DFT results

1. Cl6 Te2 W1 in P2₁/c: r2SCAN+U+rVV10 formation energy -0.74 eV/atom
2. In1 Sr1 Zn3 in I4mm: GGA-PBEsol formation energy -0.23 eV/atom
3. ZrNb2N4 in C2/c, no spin: r²SCAN formation energy -1.40 eV/atom
4. Bi1 Co1 Cu1 In1 in Pmc2₁: GGA-PBEsol formation energy 0.18 eV/atom
5. Al4 Au3 La2 Si1 in P4̄m2: r²SCAN formation energy -0.76 eV/atom
6. lithium chromate(V) in Pc: r2SCAN+U formation energy -2.17 eV/atom
7. In2 Ni3 Ti1 in P4/mmm: DFT-LDA (remark: doubtful: it includes the strain energy of another functional's geometry) formation energy -0.28 eV/atom
8. Ag4 Al2 Zn1 in R3̄m: r²SCAN formation energy 0.02 eV/atom
9. Ga4 S7 Sn1 in Pc: RPBE formation energy -0.62 eV/atom
10. BiNi2Te2 in P63/mmc: r2SCAN+rVV10 formation energy -0.18 eV/atom
11. Ba2 Si1 Te4 in Pnma: r2SCAN+rVV10 formation energy -1.23 eV/atom
12. Al1 S2 Sm4 in Cmcm: r2SCAN+rVV10 formation energy -1.47 eV/atom
13. Al1 Mn3 V2 in Cmmm: r²SCAN formation energy -0.31 eV/atom
14. Be2 Cu1 Rh1 in P4/mmm: r²SCAN formation energy -0.46 eV/atom
15. Ca4 Ir6 O19 in I23: r²SCAN formation energy -1.52 eV/atom
16. Ir4 Pa1 Sb4 Sc3 in P4̄3m: r²SCAN formation energy -0.97 eV/atom
17. Sr2YPaO6 in P21/c: r²SCAN formation energy -3.65 eV/atom
18. Al3 Co3 Nb1 Ta1 in P4mm: r²SCAN formation energy -0.16 eV/atom
19. Al5 Lu4 Sc1 in P4/mmm: PET-OMat-S (machine-learned potential) formation energy -0.38 eV/atom
20. SnGe3Si2N8 in R3m: r²SCAN formation energy -0.28 eV/atom
21. lacunar spinel GaNb₄S₈: r²SCAN formation energy -1.20 eV/atom
22. CaV₀.₂₅Zr₀.₇₅O₃ in Pnma, random substitutional alloy: r2SCAN+U formation energy -3.48 eV/atom
23. YSc2S3 in P-3m1: r²SCAN formation energy -2.15 eV/atom
24. Mn8 Nb3 Si1 in P3m1: r²SCAN formation energy -0.03 eV/atom
25. strontium digallide in I4₁/amd: r2SCAN+D3(BJ) (remark: doubtful: it includes the strain energy of another functional's geometry) formation energy -0.57 eV/atom
26. Ag1 Co1 N1 Ni2 in P4/mmm: r²SCAN formation energy 0.05 eV/atom
27. AcBiOS2 in P4/nmm: r²SCAN formation energy -1.93 eV/atom
28. WSnO4 in P213: r2SCAN+rVV10 (remark: doubtful: it includes the strain energy of another functional's geometry) formation energy -2.01 eV/atom [experiment: WSnO4 (phase not stated): formation enthalpy -1163 kJ/mol, or -2.009 eV/atom (298 K)]
29. Au1 Si4 in Ccce: optB88-vdW formation energy 0.39 eV/atom
30. Al1 Ni6 W1 in P4/mmm: r²SCAN formation energy -0.23 eV/atom
31. P4 Rh6 Yb1 in P6̄: r²SCAN formation energy -0.95 eV/atom
32. Ni1 Sb2 Zr2 in P6₃/mmc: r²SCAN formation energy -0.70 eV/atom